According to r²SCAN, TiBe2C2 in Pnnm has a cell volume (10 atoms) of 91.40 Å³.
At the r2SCAN+U+rVV10 level, CoInTeO5 in P21/c shows a cell volume (64 atoms) of 767.4 Å³.
According to r2SCAN+D3(BJ)-ATM, InAl2P2As in P3m1 has a cell volume of 136.5 Å³ and a number of formula units Z of 1.
At the vdW-DF3-opt2 level, Mg3B4F2 in P-3m1 shows a cell volume (Z = 1) of 93.42 Å³ and a volume per atom of 10.38 Å³.